Calculated properties

monoclinic C₁₇H₁₈O₄ (Cc) by r²SCAN+rVV10 -> C 2p PDOS per atom integrated over occupied states 2.8, mean energy of the filled carbon 2p states measured from the valence band edge -5.57 eV, H 1s PDOS per atom integrated over occupied states 0.6, mean energy of the filled hydrogen 1s states measured from the valence band edge -6.15 eV, O 2p PDOS per atom integrated over occupied states 4.3, mean energy of the filled oxygen 2p states measured from the valence band edge -5.42 eV
La2Pt4InGe3 (P-4m2) by r2SCAN -> Ge 4p PDOS per atom integrated over occupied states 2.8, normalized first moment of the occupied Ge 4p projected density of states about EF -3.75 eV
monoclinic CrTlP₂Se₇ (C2) by r²SCAN+rVV10 -> Se 4p PDOS per atom integrated over occupied states 4.4, mean energy of the filled selenium 4p states measured from the valence band edge -2.48 eV
triclinic C₁₃H₁₇NO₂Se (P1̄) by r²SCAN+rVV10 -> C 2p PDOS per atom integrated over occupied states 2.8, mean energy of the filled carbon 2p states measured from the valence band edge -5.49 eV, H 1s PDOS per atom integrated over occupied states 0.7, mean energy of the filled hydrogen 1s states measured from the valence band edge -5.81 eV, O 2p PDOS per atom integrated over occupied states 4.3, mean energy of the filled oxygen 2p states measured from the valence band edge -5.08 eV
orthorhombic La₂BaGeN₄ (Cmcm) by r2SCAN -> Ge 4s PDOS per atom integrated over occupied states 1.0, mean energy of the filled germanium 4s states measured from the valence band edge -9.88 eV, Ge 4p PDOS per atom integrated over occupied states 1.3, mean energy of the filled germanium 4p states measured from the valence band edge -3.58 eV, N 2p PDOS per atom integrated over occupied states 4.1, mean energy of the filled nitrogen 2p states measured from the valence band edge -1.71 eV
monoclinic ReAg₃Cl₂F₆ (C2/m) by r2SCAN -> F 2p PDOS per atom integrated over occupied states 5.5, mean energy of the filled fluorine 2p states measured from the valence band edge -5.50 eV
triclinic C₁₁H₁₆N₃O₈P (P1̄) by r²SCAN+rVV10 -> C 2p PDOS per atom integrated over occupied states 2.9, mean energy of the filled carbon 2p states measured from the valence band edge -4.84 eV, H 1s PDOS per atom integrated over occupied states 0.6, mean energy of the filled hydrogen 1s states measured from the valence band edge -4.97 eV, P 3p PDOS per atom integrated over occupied states 1.9, mean energy of the filled phosphorus 3p states measured from the valence band edge -4.23 eV
rhombohedral AgAl₃B₄O₁₂ (R32) by r2SCAN -> O 2p PDOS per atom integrated over occupied states 5.0, normalized first moment of the occupied O 2p projected density of states about EF -3.19 eV
tetragonal SnPd₇As₂Te₂ (I4/mmm) by r2SCAN -> Pd 4d PDOS per atom integrated over occupied states 9.2, normalized first moment of the occupied Pd 4d projected density of states about EF -3.50 eV, Sn 5s PDOS per atom integrated over occupied states 1.4, normalized first moment of the occupied Sn 5s projected density of states about EF -7.99 eV, Sn 5p PDOS per atom integrated over occupied states 2.6, normalized first moment of the occupied Sn 5p projected density of states about EF -4.38 eV
triclinic Pu₃CsO₉ (P1̄) by r²SCAN+U -> O 2p PDOS per atom integrated over occupied states 4.4, mean energy of the filled oxygen 2p states measured from the valence band edge -3.02 eV
monoclinic manganese chromate (P2/c) by r²SCAN+U -> Mn 3d PDOS per atom integrated over occupied states 4.7, normalized first moment of the occupied Mn 3d projected density of states about EF -4.87 eV, Cr 3d PDOS per atom integrated over occupied states 3.9, normalized first moment of the occupied Cr 3d projected density of states about EF -3.55 eV, O 2p PDOS per atom integrated over occupied states 4.9, normalized first moment of the occupied O 2p projected density of states about EF -3.85 eV
orthorhombic Sn₄NiCa (Cmcm) by r2SCAN -> Ni 3d PDOS per atom integrated over occupied states 8.9, normalized first moment of the occupied Ni 3d projected density of states about EF -2.07 eV, Sn 5s PDOS per atom integrated over occupied states 1.6, normalized first moment of the occupied Sn 5s projected density of states about EF -7.21 eV, Sn 5p PDOS per atom integrated over occupied states 2.8, normalized first moment of the occupied Sn 5p projected density of states about EF -3.10 eV
V3O5 (P2/c) by r²SCAN+U -> V 3d PDOS per atom integrated over occupied states 3.1, mean energy of the filled vanadium 3d states measured from the valence band edge -3.13 eV, O 2p PDOS per atom integrated over occupied states 5.0, mean energy of the filled oxygen 2p states measured from the valence band edge -4.77 eV
Ba6In5N (R-3c) by r2SCAN -> N 2p PDOS per atom integrated over occupied states 4.7, normalized first moment of the occupied N 2p projected density of states about EF -1.93 eV
UNi4Zn (F-43m) by r2SCAN -> U 6d PDOS per atom integrated over occupied states 3.7, normalized first moment of the occupied U 6d projected density of states about EF -3.40 eV, U 5f PDOS per atom integrated over occupied states 3.0, normalized first moment of the occupied U 5f projected density of states about EF -1.07 eV, Ni 3d PDOS per atom integrated over occupied states 8.8, normalized first moment of the occupied Ni 3d projected density of states about EF -2.15 eV
V4O5(PO4)2 (P1) by r²SCAN+U -> V 3d PDOS per atom integrated over occupied states 3.0, mean energy of the filled vanadium 3d states measured from the valence band edge -3.49 eV, P 3p PDOS per atom integrated over occupied states 1.0, mean energy of the filled phosphorus 3p states measured from the valence band edge -6.64 eV, O 2p PDOS per atom integrated over occupied states 4.9, mean energy of the filled oxygen 2p states measured from the valence band edge -4.13 eV
Ba6N3I2Cl (P-3m1) by r²SCAN+rVV10 -> Cl 3p PDOS per atom integrated over occupied states 5.7, mean energy of the filled chlorine 3p states measured from the valence band edge -4.85 eV
orthorhombic Al₂Cu₃Th (Cmmm) by r2SCAN -> Th 6d PDOS per atom integrated over occupied states 3.2, normalized first moment of the occupied Th 6d projected density of states about EF -2.53 eV, Th 5f PDOS per atom integrated over occupied states 0.5, normalized first moment of the occupied Th 5f projected density of states about EF -1.92 eV, Cu 3d PDOS per atom integrated over occupied states 9.7, normalized first moment of the occupied Cu 3d projected density of states about EF -3.52 eV
tetragonal AlGaAu₂Ca (I4̄m2) by r2SCAN -> Au 5d PDOS per atom integrated over occupied states 9.6, normalized first moment of the occupied Au 5d projected density of states about EF -5.36 eV, Ga 4s PDOS per atom integrated over occupied states 1.3, normalized first moment of the occupied Ga 4s projected density of states about EF -6.58 eV, Ga 4p PDOS per atom integrated over occupied states 2.5, normalized first moment of the occupied Ga 4p projected density of states about EF -3.59 eV
C26H16N4O4 (P-1) by r²SCAN+rVV10 -> N 2p PDOS per atom integrated over occupied states 3.4, mean energy of the filled nitrogen 2p states measured from the valence band edge -4.12 eV
Ti2Pt2In (P4/mbm) by r2SCAN -> Ti 3d PDOS per atom integrated over occupied states 2.8, normalized first moment of the occupied Ti 3d projected density of states about EF -2.52 eV, Pt 5d PDOS per atom integrated over occupied states 8.9, normalized first moment of the occupied Pt 5d projected density of states about EF -4.24 eV, In 5s PDOS per atom integrated over occupied states 1.2, normalized first moment of the occupied In 5s projected density of states about EF -6.41 eV
monoclinic Pd₄VZr₂As₄ (Pm) by r2SCAN -> As 4s PDOS per atom integrated over occupied states 1.6, normalized first moment of the occupied As 4s projected density of states about EF -11.89 eV, As 4p PDOS per atom integrated over occupied states 3.7, normalized first moment of the occupied As 4p projected density of states about EF -4.00 eV
monoclinic Au₆Ti₂Zr (C2/m) by r2SCAN -> Zr 4d PDOS per atom integrated over occupied states 3.1, normalized first moment of the occupied Zr 4d projected density of states about EF -3.24 eV, Ti 3d PDOS per atom integrated over occupied states 2.9, normalized first moment of the occupied Ti 3d projected density of states about EF -1.86 eV, Au 5d PDOS per atom integrated over occupied states 9.6, normalized first moment of the occupied Au 5d projected density of states about EF -5.26 eV
tetragonal CuLaCa (I4mm) by r²SCAN+rVV10 -> La 5d PDOS per atom integrated over occupied states 2.6, normalized first moment of the occupied La 5d projected density of states about EF -1.37 eV, La 4f PDOS per atom integrated over occupied states 0.1, normalized first moment of the occupied La 4f projected density of states about EF -1.29 eV, Cu 3d PDOS per atom integrated over occupied states 9.7, normalized first moment of the occupied Cu 3d projected density of states about EF -3.05 eV